r²SCAN+U+rVV10 gives VCuBr₄ [P2/c] a net magnetic moment of 0.33 μB per atom.
r²SCAN+U predicts that BaMnSi2O6 [Fdd2] has a net magnetic moment of 0.00 μB per atom.